{"formula": "TiDyO₃Cl", "sg": "C2/m", "xc": "r²SCAN+rVV10", "cell volume [Å³]": 352.1, "number of formula units Z": 4, "volume per atom [Å³]": 14.67}
{"formula": "In₄NiCuCa₂", "sg": "Amm2", "xc": "r2SCAN meta-GGA", "unit cell volume (16 atoms) [Å³]": 347.1, "volume per atom [Å³]": 21.69}
{"formula": "LaGeS", "sg": "P4/nmm", "xc": "r²SCAN+SOC", "unit cell volume (6 atoms) [Å³]": 146.0}
{"formula": "Ga₃Pr₅", "sg": "I4/mcm", "xc": "r2SCAN meta-GGA", "volume of the unit cell [Å³]": 912.0, "number of formula units Z": 4}
{"formula": "AgTlF₄", "sg": "Cmmm", "xc": "r2SCAN meta-GGA", "unit cell volume [Å³]": 200.5, "number of atoms in the cell": 12, "volume per atom [Å³]": 16.71}
{"formula": "Co₂MoTa", "sg": "Cmmm", "xc": "AM05", "volume of the unit cell (8 atoms) [Å³]": 103.9, "volume per atom [Å³]": 12.99}
{"formula": "GeTeSe₄", "sg": "P2₁/c", "xc": "r²SCAN+rVV10", "volume of the unit cell (24 atoms) [Å³]": 748.1}
{"formula": "FeBa₂SbS₅", "sg": "Pnma", "xc": "r²SCAN+rVV10", "unit cell volume [Å³]": 953.3, "number of formula units Z": 4}
{"formula": "MnCrTe₂", "sg": "P4/mmm", "xc": "PET-OMat-S (machine-learned potential)", "unit-cell volume (Z = 1) [Å³]": 94.56}
{"formula": "BaCaMg", "sg": "Imma", "xc": "DFT (PBEsol)", "unit-cell volume [Å³]": 482.2, "number of atoms in the cell": 12, "volume per atom [Å³]": 40.18}
{"formula": "YbB2O4Cl", "sg": "P-1", "xc": "r2SCAN meta-GGA", "volume of the unit cell (Z = 2) [Å³]": 202.2}
{"formula": "ZnYPO", "sg": "R-3m", "xc": "r²SCAN+D3(BJ)", "cell volume V (hexagonal axes) [Å³]": 388.4, "number of atoms in the cell": 24}
{"formula": "ZnCdGeSe₄", "sg": "I-4", "xc": "MACE-MPA-0 (machine-learned potential)", "unit cell volume (Z = 2) [Å³]": 375.4}
{"formula": "CdSi₇P₂", "sg": "I-4m2", "xc": "r2SCAN meta-GGA", "unit-cell volume [Å³]": 413.6, "number of formula units Z": 2, "volume per atom [Å³]": 20.68}
{"formula": "Pb2InTaO6", "sg": "P4/mmm", "xc": "vdW-DF-cx", "unit cell volume [Å³]": 138.2, "number of atoms in the cell": 10}
{"formula": "rock-salt InAs", "sg": "Fm-3m", "xc": "PET-MAD-S 1.6 (machine-learned potential)", "unit-cell volume [Å³]": 183.9, "number of atoms in the cell": 8}
{"formula": "InFe₂Tb₂", "sg": "C2/c", "xc": "DFT (PBE)", "conventional cell volume (Z = 4) [Å³]": 415.6, "volume per atom [Å³]": 20.78}
{"formula": "Mn₂ZnSe₄", "sg": "Fd-3m", "xc": "MACE-MPA-0 (machine-learned potential)", "volume of the conventional unit cell [Å³]": 1220, "number of formula units Z": 8}
{"formula": "Ni₂Ba₇O₉", "sg": "Fm-3m", "xc": "r²SCAN+U", "volume of the conventional unit cell [Å³]": 4089, "number of atoms in the cell": 216}
{"formula": "tantalum dioxide", "sg": "I4₁/amd", "xc": "rev-vdW-DF2", "unit cell volume (Z = 4) [Å³]": 142.1}
{"formula": "germanium disulfide", "sg": "Cc", "xc": "r²SCAN+rVV10", "conventional cell volume [Å³]": 604.3, "number of formula units Z": 8, "volume per atom [Å³]": 25.18}
{"formula": "Bi2O2Se", "sg": "I4/mmm", "xc": "r²SCANh", "volume of the unit cell (10 atoms) [Å³]": 184.4}
{"formula": "PtSiS", "sg": "R3", "xc": "r²SCAN+rVV10", "cell volume V (hexagonal axes, Z = 12) [Å³]": 583.2}
{"formula": "CaHgAs", "sg": "C2/m", "xc": "OFR2", "cell volume [Å³]": 301.1, "number of formula units Z": 4, "volume per atom [Å³]": 25.10}
{"formula": "Cs2Sn2Br5I", "sg": "Amm2", "xc": "SevenNet-l3i5 (machine-learned potential)", "volume of the conventional unit cell [Å³]": 840.9, "number of formula units Z": 2, "volume per atom [Å³]": 42.05}
{"formula": "CuSO₃", "sg": "C2/m", "xc": "r²SCAN+rVV10", "volume of the conventional unit cell (20 atoms) [Å³]": 263.0}
{"formula": "gahnite (zinc aluminate)", "xc": "BEEF-vdW", "volume of the unit cell [Å³]": 548.8, "number of formula units Z": 8}
{"formula": "Tb₂Ba₃P₄S₁₆", "sg": "Pbcn", "xc": "r²SCAN+D4", "cell volume V (Z = 4) [Å³]": 2490, "volume per atom [Å³]": 24.90}
{"formula": "NbTc", "sg": "Pm-3m", "xc": "r2SCAN meta-GGA", "conventional cell volume (2 atoms) [Å³]": 32.02}
{"formula": "AlMgLiO₃", "sg": "C2/m", "xc": "r2SCAN meta-GGA", "unit cell volume [Å³]": 199.0, "number of formula units Z": 4}
{"formula": "Mo5Ge2Si3", "sg": "P4/mmm", "xc": "DFT (PBEsol)", "unit cell volume [Å³]": 141.9, "number of formula units Z": 1}
{"formula": "Mn₂Li₄Si₃O₁₀", "sg": "C2/c", "xc": "r²SCAN+U", "conventional cell volume (76 atoms) [Å³]": 839.0}